Simulation summary

Crystal  Symmetry  Functional  Remark  Result
GaAlO3  R-3  HSE  -  volume of the unit cell (hexagonal axes, 30 atoms) 271.2 Å³
AlTe  R-3m  r²SCAN+D3(BJ)  -  cell volume V (hexagonal axes, 12 atoms) 375.9 Å³
CaMgAu5  I-4m2  PET-OMAD-S (machine-learned potential)  -  conventional cell volume (Z = 2) 263.5 Å³
Hf2SiGeO8  I-4m2  HSE  -  cell volume (24 atoms) 265.6 Å³
La4CoBi2  P21/m  SevenNet-l3i5 (machine-learned potential)  doubtful: it relaxed to a cell whose proportions differ from the given one's by over 8%  unit cell volume (Z = 2) 469.9 Å³
jeppeite (K2Ti6O13)  C2/m  RPBE  -  cell volume (Z = 2) 564.9 Å³
TiPtSe4  P-3m1  rev-vdW-DF2  -  conventional cell volume 258.5 Å³; number of atoms in the cell 12
Mg2TiO4  C2/m  DFT-LDA  -  unit-cell volume 159.1 Å³; number of atoms in the cell 14; volume per atom 11.36 Å³
Be2SiC2  Pmm2  r²SCAN  -  conventional cell volume (Z = 7) 287.4 Å³
Ba5Ga  P4/mmm  r²SCAN  -  unit cell volume (Z = 1) 327.9 Å³; volume per atom 54.65 Å³
Mn3Cu3Sn2  P4mm  GGA-PBEsol  -  unit cell volume (Z = 1) 111.0 Å³
Ba4Co6WO16  I-4m2  PBE+U  -  unit cell volume 968.2 Å³; number of atoms in the cell 54; volume per atom 17.93 Å³